Within PBEsol, quasi-harmonic to first order, at constant pressure, with the electrons' part, if any, cubic Ni$_6$Al$_2$B (space group Fm$\bar{3}$m) is found to have a constant-pressure heat capacity at 300 K calculated with PBEsol of 198.0 J/(mol K).

Within r2SCAN+rVV10, monoclinic Ba$_2$SiSe$_4$ (space group P2$_1$/m) is found to have a C$_V$ at 50 K of 79.8 J/(mol K), a C$_V$ at 100 K of 124.6 J/(mol K), a C$_V$ at 200 K of 154.0 J/(mol K), a C$_V$ at 298 K of 163.8 J/(mol K), a C$_V$ at 600 K of 171.5 J/(mol K) and a C$_V$ at 1000 K of 173.6 J/(mol K).

Within PBEsol+DMFT, orthorhombic MnFe$_2$ (space group Cmcm) is found to have a Sommerfeld constant of 12.933 mJ/(mol K²).

Within r2SCAN, cubic MgMnPdAu (space group F$\bar{4}$3m) is found to have an energy above hull (E$_{hull}$) of 49 meV atom⁻¹, an E$_{coh}$ per atom of 3.64 eV/atom, a D(E$_F$) of 0.28 per eV per atom, an unenhanced Sommerfeld coefficient γ of 2.64 mJ/(mol K²), a mass density of 9.86 g/cm^3 and a heat of formation with spin-orbit effects included of -0.537 eV/atom.

Within r2SCAN, tetragonal MgPd$_7$Se$_2$ (space group I4/mmm) is found to have an energy above hull (E$_{hull}$) of 68 meV atom⁻¹, an E$_{coh}$ per atom of 3.87 eV/atom, a D(E$_F$) of 0.73 per eV per atom, an unenhanced Sommerfeld coefficient γ of 17.1 mJ/(mol K²) and a mass density of 9.29 g/cm^3.

Within PBEsol, MgHf3N (space group Pm-3m) is found to have a frequency of the lowest Γ-point optical mode (negative values denote imaginary frequencies) of 131.6 1/cm, an α$_V$/3 (300 K) of 6.824 ×10⁻⁶ K⁻¹, a Grüneisen parameter at 300 K of 1.427, a heat capacity at constant pressure (300 K) of 112.25 J/(mol K) and a third-law entropy at 298.15 K of 156.15 J/(mol K).

RbTbZnTe3 (space group Cmcm) was studied in r2SCAN+rVV10, where its C$_V$ at 50 K equals 83.4 J/(mol K), its C$_V$ at 100 K equals 124.8 J/(mol K), its C$_V$ at 200 K equals 142.8 J/(mol K), its C$_V$ at 298 K equals 146.4 J/(mol K), its C$_V$ at 600 K equals 148.8 J/(mol K) and its C$_V$ at 1000 K equals 149.4 J/(mol K).

Within r2SCAN+rVV10, tetragonal Sr$_2$PdAu$_3$Sb$_4$ (space group P$\bar{4}$m2) is found to have an energy above hull (E$_{hull}$) of 85 meV atom⁻¹, an E$_{coh}$ per atom of 3.72 eV/atom, a D(E$_F$) of 0.31 per eV per atom, an unenhanced Sommerfeld coefficient γ of 7.4 mJ/(mol K²), a mass density of 9.08 g/cm^3 and a heat of formation with spin-orbit effects included of -0.626 eV/atom.

Within r2SCAN, Sc2TiO5 (space group Cmcm) is found to have a phonon entropy at 50 K of 4.0 J/(mol K), a phonon entropy at 100 K of 23.2 J/(mol K), a phonon entropy at 200 K of 79.2 J/(mol K), a phonon entropy at 298 K of 132.0 J/(mol K), a phonon entropy at 600 K of 250.4 J/(mol K) and a phonon entropy at 1000 K of 346.4 J/(mol K).

monoclinic ScRu$_2$In (space group Cm) was studied in r2SCAN, where its energy above hull (E$_{hull}$) equals 86 meV atom⁻¹, its E$_{coh}$ per atom equals 5.05 eV/atom, its D(E$_F$) equals 0.43 per eV per atom, its unenhanced Sommerfeld coefficient γ equals 4.08 mJ/(mol K²) and its mass density equals 9.05 g/cm^3.

Cu9In4 with Bi on 3 of 16 In sites was studied in r2SCAN (remark: it fails the test of stability), where its (V$_{compound}$ − V$_{elements}$)/V$_{elements}$ equals -9.41 %, its Δ$_f$H equals 0.0438 eV/atom and its energy above competing phases equals 0.076 eV/atom.

monoclinic Mg$_2$BN$_2$Br (space group C2/c) was studied in r2SCAN, where its C$_V$ at 50 K equals 22.8 J/(mol K), its C$_V$ at 100 K equals 51.0 J/(mol K), its C$_V$ at 200 K equals 88.2 J/(mol K), its C$_V$ at 298 K equals 108.6 J/(mol K), its C$_V$ at 600 K equals 132.0 J/(mol K) and its C$_V$ at 1000 K equals 141.6 J/(mol K).

Within r2SCAN, quasi-harmonic to first order, at constant pressure, with the electrons' part, if any, tetragonal CaPdAlSi$_2$ (space group I$\bar{4}$m2) is found to have a C$_P$ (r²SCAN, T = 300 K) of 115.0 J/(mol K).

Within r2SCAN, orthorhombic BaY$_2$GeN$_4$ (space group Cmcm) is found to have a C$_V$ at 50 K of 28.8 J/(mol K), a C$_V$ at 100 K of 76.0 J/(mol K), a C$_V$ at 200 K of 135.2 J/(mol K), a C$_V$ at 298 K of 162.4 J/(mol K), a C$_V$ at 600 K of 188.0 J/(mol K) and a C$_V$ at 1000 K of 195.2 J/(mol K).

rhombohedral NiZrF$_6$ (space group R$\bar{3}$) was studied in r2SCAN+U, where its C$_V$ at 50 K equals 34.4 J/(mol K), its C$_V$ at 100 K equals 86.4 J/(mol K), its C$_V$ at 200 K equals 142.4 J/(mol K), its C$_V$ at 298 K equals 167.2 J/(mol K), its C$_V$ at 600 K equals 190.4 J/(mol K) and its C$_V$ at 1000 K equals 196.0 J/(mol K).

Within r2SCAN, orthorhombic NbMoB$_3$ (space group Cmcm) is found to have an energy above hull (E$_{hull}$) of 0.0 meV atom⁻¹, an E$_{coh}$ per atom of 6.80 eV/atom, a D(E$_F$) of 0.33 per eV per atom, an unenhanced Sommerfeld coefficient γ of 3.85 mJ/(mol K²) and a mass density of 7.61 g/cm^3.

Within r2SCAN, trigonal SrTaAsO$_6$ (space group P312) is found to have a phonon entropy at 50 K of 16.2 J/(mol K), a phonon entropy at 100 K of 49.5 J/(mol K), a phonon entropy at 200 K of 117.0 J/(mol K), a phonon entropy at 298 K of 175.5 J/(mol K), a phonon entropy at 600 K of 307.8 J/(mol K) and a phonon entropy at 1000 K of 415.8 J/(mol K).

Within PBEsol+DMFT, hexagonal Fe$_6$BSi$_2$ (space group P$\bar{6}$2m) (+3% biaxial strain in the (0001) plane, other dimensions held) is found to have a Sommerfeld constant of 278.55 mJ/(mol K²).

ZrMoP (space group P4/nmm) was studied in PBEsol, harmonic, at constant volume, where its constant-volume heat capacity at 298 K (PBEsol, harmonic approximation) equals 66.9 J/(mol K).

Within r2SCAN, trigonal Ti$_4$CBi$_2$N (space group P$\bar{3}$m1) is found to have an energy above hull (E$_{hull}$) of 102 meV atom⁻¹, an E$_{coh}$ per atom of 5.26 eV/atom, a D(E$_F$) of 0.63 per eV per atom, an unenhanced Sommerfeld coefficient γ of 11.92 mJ/(mol K²), a mass density of 8.43 g/cm^3 and a heat of formation with spin-orbit effects included of -0.775 eV/atom.

trigonal ScZr$_2$Ir$_3$ (space group P$\bar{3}$m1) was studied in r2SCAN, where its energy above hull (E$_{hull}$) equals 84 meV atom⁻¹, its E$_{coh}$ per atom equals 7.07 eV/atom, its D(E$_F$) equals 0.83 per eV per atom, its unenhanced Sommerfeld coefficient γ equals 11.70 mJ/(mol K²), its mass density equals 12.7 g/cm^3 and its heat of formation with spin-orbit effects included equals -0.923 eV/atom.

orthorhombic Ti$_2$In$_2$AgAl$_3$ (space group Pmmm) was studied in PBEsol+DMFT, where its Sommerfeld constant equals 8.664 mJ/(mol K²).

orthorhombic Sc$_3$CoPd$_2$Ag$_3$Zn$_3$ (space group Imm2) was studied in PBEsol+DMFT, where its Sommerfeld constant equals 27.08 mJ/(mol K²).

tetragonal Co$_5$NiIn$_2$ (space group I4/mmm) was studied in PBEsol+DMFT, where its Sommerfeld constant equals 197.60 mJ/(mol K²).

Within r2SCAN, rhombohedral K$_2$Nd$_2$IrO$_7$ (space group R$\bar{3}$c) is found to have a phonon entropy at 50 K of 28 J/(mol K), a phonon entropy at 100 K of 91 J/(mol K), a phonon entropy at 200 K of 206 J/(mol K), a phonon entropy at 298 K of 298 J/(mol K), a phonon entropy at 600 K of 485 J/(mol K) and a phonon entropy at 1000 K of 632 J/(mol K).

monoclinic Zr$_2$TiNi$_2$Pd$_2$As$_4$ (space group Pm) was studied in r2SCAN, where its energy above hull (E$_{hull}$) equals 44 meV atom⁻¹, its E$_{coh}$ per atom equals 4.92 eV/atom, its D(E$_F$) equals 0.20 per eV per atom, its unenhanced Sommerfeld coefficient γ equals 5.3 mJ/(mol K²) and its mass density equals 7.82 g/cm^3.

Within harmonic phonons (r2SCAN+U, with PBEsol+U's Born charges), 2H-AgFeO2 (space group P63/mmc) is found to have a r2SCAN+U harmonic constant-volume heat capacity at 298 K of 80.8 J/(mol K).

triclinic NaCuPu$_2$O$_8$ (space group P$\bar{1}$) was studied in r2SCAN, where its energy above hull (E$_{hull}$) equals 110 meV atom⁻¹, its E$_{coh}$ per atom equals 4.95 eV/atom, its D(E$_F$) equals 0.04 per eV per atom, its unenhanced Sommerfeld coefficient γ equals 1.3 mJ/(mol K²), its mass density equals 7.64 g/cm^3 and its heat of formation with spin-orbit effects included equals -2.186 eV/atom.

Within r2SCAN, orthorhombic IrSn$_2$ (space group Cmce) is found to have an energy above hull (E$_{hull}$) of 26 meV atom⁻¹, an E$_{coh}$ per atom of 4.82 eV/atom, a D(E$_F$) of 0.28 per eV per atom, an unenhanced Sommerfeld coefficient γ of 1.98 mJ/(mol K²), a mass density of 11.54 g/cm^3 and a heat of formation with spin-orbit effects included of -0.253 eV/atom.

Within PBEsol+DMFT at 600 K with a fixed double counting, Ta2NbTe6 (space group C2/m) is found to have a share of the density of states projected onto magnetic ions at the poorer gap edge in dynamical mean-field theory (0 if there is no gap or a wide band sets it) of 0.00 % and an electronic heat capacity coefficient by DMFT of 8.37 mJ/(mol K²).

Within PBEsol+DMFT, monoclinic Pd$_4$Au (space group C2/m) is found to have a Sommerfeld constant of 21.880 mJ/(mol K²).

Sc2Ti2GeSi (space group P4mm) was studied in r2SCAN, where its energy above hull (E$_{hull}$) equals 0.0 meV atom⁻¹, its E$_{coh}$ per atom equals 5.10 eV/atom, its D(E$_F$) equals 0.44 per eV per atom, its unenhanced Sommerfeld coefficient γ equals 6.18 mJ/(mol K²) and its mass density equals 4.31 g/cm^3.